DFT results

formula	space group	functional	remark	result
NiPtPd8Bi2	C2/m	r²SCAN+SOC	-	volume of the unit cell 385.8 Å³; number of atoms in the cell 24
Ga9Pd3Sr2	C2/c	r2SCAN meta-GGA	-	volume of the unit cell 1011 Å³; number of formula units Z 4; volume per atom 18.06 Å³
VZrN2	Pmmn	DFT-LDA	doubtful	volume of the unit cell 80.66 Å³; number of formula units Z 2
ZnAuTiMg	F-43m	r2SCAN meta-GGA	-	volume of the unit cell 263.6 Å³; number of formula units Z 4
Tl2PbZrS4	C2/c	r2SCAN meta-GGA	-	volume of the unit cell 831.0 Å³; number of formula units Z 4
MoWVSe6	P3m1	DFT-LDA	doubtful	volume of the unit cell (Z = 1) 171.3 Å³; volume per atom 19.03 Å³
3R-Ni19Pr5	-	r2SCAN meta-GGA	-	volume of the unit cell (hexagonal axes, Z = 3) 1038 Å³; volume per atom 14.41 Å³
Sr2MnO3	Immm	GGA-PBEsol	-	volume of the unit cell (Z = 2) 170.7 Å³; volume per atom 14.23 Å³